We ran r2SCAN on hexagonal Ca$_3$Mg$_2$Pd$_3$ [P6$_3$/mcm, no. 193] and found that its electrons per atom (filled shells, Pd 4d) is 9.7 and its band centre from the Fermi level (filled shells, Pd 4d) is -2.86 eV. When monoclinic Tl$_3$Bi$_2$I$_9$ [P2$_1$/c, no. 14] is calculated with r²SCAN+rVV10, the electrons per atom (filled shells, I 5p) is 5.2 and the band centre from the valence band top (filled shells, I 5p) is -1.38 eV. When Y5TiAs6 [C2/m] is calculated with r2SCAN, the electrons per atom (filled shells, Y 4d) is 2.0, the electrons per atom (filled shells, Ti 3d) is 2.7, the band centre from the Fermi level (filled shells, Ti 3d) is -2.52 eV, the electrons per atom (filled shells, As 4s) is 1.5, the band centre from the Fermi level (filled shells, As 4s) is -10.90 eV and the electrons per atom (filled shells, As 4p) is 4.0. We ran r²SCAN+rVV10 on C11H15N3O4S [P-1] and found that its electrons per atom (filled shells, N 2p) is 3.0, its band centre from the valence band top (filled shells, N 2p) is -4.83 eV, its electrons per atom (filled shells, S 3p) is 1.6 and its band centre from the valence band top (filled shells, S 3p) is -6.84 eV.